Calculated properties

| Compound | Space group | Functional | Remark | Total magnetic moment [μB/formula unit] |
|---|---|---|---|---|
| Ag₃Co₃O₈Ti | P2/m | r2SCAN+U+rVV10 | - | 0.00 |
| AlC₂Ca₂Li | Ibam | r2SCAN+rVV10 | - | 0.00 |
| Mn4PdNi5 | Pmmm | r2SCAN | doubtful: it relaxed to a cell whose proportions differ from the given one's by over 8%; another spin order may be lower | 19.76 |
| GaH₃Na | P3̄ | r2SCAN | - | 0.00 |